Simulation summary

TaVIrPt (space group Pmmm) | r2SCAN meta-GGA | imaginary dielectric function ε_2 (interband only) at 0.5 eV: 58 | imaginary dielectric function ε_2 (interband only) at 0.75 eV: 35 | imaginary dielectric function ε_2 (interband only) at 1 eV: 32 | imaginary dielectric function ε_2 (interband only) at 1.25 eV: 27 | imaginary dielectric function ε_2 (interband only) at 1.5 eV: 28 | imaginary dielectric function ε_2 (interband only) at 2 eV: 26
Ca3LaAu4 (space group Im-3m) | r2SCAN meta-GGA | imaginary dielectric function ε_2 (interband only) at 3 eV: 4.7 | imaginary dielectric function ε_2 (interband only) at 5 eV: 7.3
ordered Hf₀.₅Ti₀.₅PdCuIn (space group No. 115) | r2SCAN meta-GGA | imaginary dielectric function ε_2 (interband only) at 3 eV: 12 | imaginary dielectric function ε_2 (interband only) at 5 eV: 11
Pd₂CuTe₂ (space group No. 72) | r2SCAN meta-GGA | imaginary dielectric function ε_2 (interband only) at 0.5 eV: 92 | imaginary dielectric function ε_2 (interband only) at 0.75 eV: 56 | imaginary dielectric function ε_2 (interband only) at 1 eV: 36 | imaginary dielectric function ε_2 (interband only) at 1.25 eV: 21 | imaginary dielectric function ε_2 (interband only) at 1.5 eV: 14 | imaginary dielectric function ε_2 (interband only) at 2 eV: 9.8
PtPdRh₆ (space group No. 123) | r2SCAN meta-GGA | imaginary dielectric function ε_2 (interband only) at 3 eV: 15 | imaginary dielectric function ε_2 (interband only) at 5 eV: 3.8
In₂SrBa₂ (space group No. 12) | r2SCAN meta-GGA | imaginary dielectric function ε_2 (interband only) at 0.5 eV: 40 | imaginary dielectric function ε_2 (interband only) at 0.75 eV: 31 | imaginary dielectric function ε_2 (interband only) at 1 eV: 29 | imaginary dielectric function ε_2 (interband only) at 1.25 eV: 24 | imaginary dielectric function ε_2 (interband only) at 1.5 eV: 18 | imaginary dielectric function ε_2 (interband only) at 2 eV: 13
Sn₂AgPdBa (space group No. 129) | r2SCAN meta-GGA | imaginary dielectric function ε_2 (interband only) at 0.5 eV: 47 | imaginary dielectric function ε_2 (interband only) at 0.75 eV: 34 | imaginary dielectric function ε_2 (interband only) at 1 eV: 27 | imaginary dielectric function ε_2 (interband only) at 1.25 eV: 21 | imaginary dielectric function ε_2 (interband only) at 1.5 eV: 18 | imaginary dielectric function ε_2 (interband only) at 2 eV: 11
Zn₂Cu₃Ni₂ (space group No. 2) | r2SCAN meta-GGA | imaginary dielectric function ε_2 (interband only) at 0.5 eV: 50 | imaginary dielectric function ε_2 (interband only) at 0.75 eV: 24 | imaginary dielectric function ε_2 (interband only) at 1 eV: 20 | imaginary dielectric function ε_2 (interband only) at 1.25 eV: 19 | imaginary dielectric function ε_2 (interband only) at 1.5 eV: 18 | imaginary dielectric function ε_2 (interband only) at 2 eV: 15
La₆Ge₂PS₃ (space group No. 12) | r2SCAN+rVV10 | imaginary dielectric function ε_2 (interband only) at 0.5 eV: 3.0 | imaginary dielectric function ε_2 (interband only) at 0.75 eV: 5.8 | imaginary dielectric function ε_2 (interband only) at 1 eV: 9.6 | imaginary dielectric function ε_2 (interband only) at 1.25 eV: 10 | imaginary dielectric function ε_2 (interband only) at 1.5 eV: 9.5 | imaginary dielectric function ε_2 (interband only) at 2 eV: 6.3
InScBa₂O₆ (space group No. 225) | r2SCAN meta-GGA | imaginary dielectric function ε_2 (interband only) at 3 eV: 0.11 | imaginary dielectric function ε_2 (interband only) at 5 eV: 0.02
RhNbHf₂ (space group No. 123) | r2SCAN meta-GGA | imaginary dielectric function ε_2 (interband only) at 0.5 eV: 89 | imaginary dielectric function ε_2 (interband only) at 0.75 eV: 58 | imaginary dielectric function ε_2 (interband only) at 1 eV: 52 | imaginary dielectric function ε_2 (interband only) at 1.25 eV: 39 | imaginary dielectric function ε_2 (interband only) at 1.5 eV: 26 | imaginary dielectric function ε_2 (interband only) at 2 eV: 18
SnIn₆Mg₅ (space group No. 71) | r2SCAN meta-GGA | imaginary dielectric function ε_2 (interband only) at 3 eV: 6.1 | imaginary dielectric function ε_2 (interband only) at 5 eV: 1.2